## Zn7S2Te5 in R3m
r2SCAN meta-GGA results
volume of the conventional unit cell (hexagonal axes): 1090 Å³
number of atoms in the cell: 42

## Sr$_{3}$Fe$_{2}$O$_{4}$F$_{4}$ in Imm2
r2SCAN+U results
volume of the unit cell (26 atoms): 346.6 Å³

## Hf$_{2}$S (hafnium sulfide) in P$\bar{3}$m1
DFT (PBEsol) results
unit cell volume: 56.35 Å³
number of formula units Z: 1

## Mg$_{2}$Zn$_{2}$SeTe$_{3}$ in P$\bar{4}$m2
PBE0 results
unit cell volume: 236.9 Å³
number of atoms in the cell: 8

## hexagonal GaN
WC results
unit-cell volume: 46.19 Å³
number of atoms in the cell: 4

## intermetallic AgAuSn in I4/mmm
PET-OMat-S (machine-learned potential) results
cell volume V: 252.0 Å³
number of atoms in the cell: 12
volume per atom: 21.00 Å³

## V$_{6}$IrGe (vanadium iridium germanide) in Pm$\bar{3}$
PET-OMat-S (machine-learned potential) results
volume of the unit cell (Z = 1): 108.7 Å³

## AgOsF$_{6}$ (silver osmium fluoride) in R$\bar{3}$
r2SCAN meta-GGA results
unit cell volume (hexagonal axes, 24 atoms): 365.0 Å³

## intermetallic Nb$_{5}$Ag in Cmmm
vdW-DF results
conventional cell volume (Z = 2): 223.9 Å³
volume per atom: 18.66 Å³

## η-Hf$_{3}$N$_{2}$ in R$\bar{3}$m
r2SCAN meta-GGA results
volume of the unit cell (hexagonal axes, Z = 3): 208.0 Å³

## Cs$_{2}$CuTe$_{2}$ (cesium copper telluride) in C2/m
DFT (PBEsol) results
conventional cell volume (Z = 2): 370.5 Å³

## PtSe (platinum selenide) in P4$_{2}$/m
PET-MAD-S 1.6 (machine-learned potential) results
cell volume: 318.0 Å³
number of atoms in the cell: 16
volume per atom: 19.88 Å³

## LaNiPdSi$_{2}$ (lanthanum nickel palladium silicide) in I$\bar{4}$m2
r2SCAN meta-GGA results
cell volume V: 173.4 Å³
number of formula units Z: 2
volume per atom: 17.34 Å³

## In2SbAsSn2S2 in Pm
DFT (PBEsol) results
unit cell volume: 224.7 Å³
number of formula units Z: 1

## Pr2Cd3Sb4 in Pc
r2SCAN+rVV10 results
volume of the conventional unit cell (36 atoms): 1104 Å³

## intermetallic RhZn$_{4}$ in I4/m
r2SCAN meta-GGA results
unit cell volume (Z = 2): 136.1 Å³
volume per atom: 13.61 Å³

## V6IrAl in Pm-3
r2SCAN meta-GGA results
volume of the conventional unit cell (Z = 1): 107.9 Å³

## SrMg$_{2}$P$_{2}$O$_{8}$ in P$\bar{3}$
r2SCAN meta-GGA results
unit cell volume: 186.1 Å³
number of atoms in the cell: 13

## CdSnAsP in Cc
r2SCAN+rVV10 results
volume of the unit cell (Z = 4): 424.5 Å³

## Hf$_{2}$Ti$_{9}$AsO$_{24}$ in P2
r2SCAN meta-GGA results
conventional cell volume: 761.8 Å³
number of atoms in the cell: 72

## CsPb$_{4}$As$_{3}$ (cesium lead arsenide) in P4/mmm
DFT (PBEsol) results
volume of the unit cell (8 atoms): 271.5 Å³

## ZnCdTe2 in P3m1
r2SCAN+rVV10 results
cell volume V (8 atoms): 275.7 Å³
volume per atom: 34.47 Å³

## Sc$_{2}$Ta$_{3}$Hg$_{2}$C$_{4}$ (scandium tantalum mercury carbide) in P$\bar{3}$m1
r2SCAN meta-GGA results
volume of the conventional unit cell (Z = 1): 156.1 Å³
volume per atom: 14.19 Å³

## BaAg2SiSe4 in I-42m
mBEEF results
cell volume: 431.5 Å³
number of formula units Z: 2
volume per atom: 26.97 Å³